{"compound": "Ni4 Ti3 Zn1", "space_group": "R-3m, no. 166", "method": "r²SCAN", "modulus of rigidity [GPa]": 54.4, "modulus of elasticity in tension [GPa]": 147, "lateral contraction ratio ν": 0.36, "density ρ [g/cm3]": 7.13, "bulk modulus (K) [GPa]": 171, "A_U": 0.42}
{"compound": "Al1 Ga1 Rh4 Sc2", "space_group": "P4/mmm, no. 123", "method": "r²SCAN", "modulus of rigidity [GPa]": 92.6, "modulus of elasticity in tension [GPa]": 237, "lateral contraction ratio ν": 0.28, "density ρ [g/cm3]": 8.40, "bulk modulus (K) [GPa]": 180, "A_U": 0.00}
{"compound": "Hf1 Zn3", "space_group": "Pm-3m, no. 221", "method": "r²SCAN", "modulus of rigidity [GPa]": 40, "modulus of elasticity in tension [GPa]": 108}
{"compound": "Zn3(PO4)2", "space_group": "Aea2", "method": "r²SCAN", "modulus of rigidity [GPa]": 33, "modulus of elasticity in tension [GPa]": 88}